Simulation summary

zincblende GaSb / GGA-PBEsol / directionally averaged linear coefficient of thermal expansion (CTE) at room temperature 6.394 ×10⁻⁶ K⁻¹ / average Grüneisen parameter at room temperature 0.720 / heat capacity at room temperature under constant pressure 47.78 J/(mol K) / entropy at 298.15 K 77.30 J/(mol K); vs experiment: linear thermal expansion coefficient 6.9 10⁻⁶/K (zincblende, 300 K), Grüneisen parameter 0.75 (high-temperature value, thermal expansion), heat capacity 11.6 cal/(mol K) (298 K, calorimetry), standard entropy 76.1 J/(mol K) (298 K)